Calculated properties

compound & space group & functional & result \\
\hline
Cr₂Co₂NiPt₃ & Fmmm, no. 69 & PET-OMat-S (machine-learned potential) & cell volume (32 atoms) 420.7 Å³; volume per atom 13.15 Å³ \\
ZnGeO₃ (zinc metagermanate) & R3m, no. 160 & vdW-DF-C09 & cell volume (hexagonal axes) 170.4 Å³; number of atoms in the cell 15 \\
RbPd2Se3 & R-3m & optB86b-vdW & cell volume (hexagonal axes) 943.2 Å³; number of formula units Z 6; volume per atom 26.20 Å³ \\
Rb2NpW3O12 & R-3m & r2SCAN & cell volume (hexagonal axes) 879.1 Å³; number of formula units Z 3 \\
VNiB & F-43m & r2SCAN & cell volume (Z = 4) 125.2 Å³; volume per atom 10.43 Å³ \\
TiN & P-6m2 & PBEsol & cell volume (Z = 1) 19.08 Å³ \\
LaYCoNiSe6 & R3 & AM05 & cell volume (hexagonal axes, 30 atoms) 594.7 Å³ \\
ordered W₀.₅Mo₀.₅O₂ & P-1, no. 2 & r2SCAN & cell volume (12 atoms) 131.2 Å³; volume per atom 10.93 Å³ \\